First-principles data

| Formula | Symmetry | Method | Result |
|---|---|---|---|
| trigonal intermetallic Ag2Ga7 | P-31m | r²SCAN | ΔH_f 0.10 eV per atom |
| triclinic Mg4Zr15O34 (magnesium zirconium oxide) | P-1 | r²SCAN | net magnetization 0.00 Bohr magnetons per atom |